cubic Fr2NaEuCl6 in Fm-3m by r2SCAN+rVV10 → sizes of spin moments (with spin-orbit coupling, Eu) 6.08 μB, net spin moment (with spin-orbit coupling) 5.98 μB per formula unit
tetragonal Ce2Pt4BeSi3 in P-4m2 by DFT-r2SCAN → sizes of spin moments (with spin-orbit coupling, Ce) 0.81 μB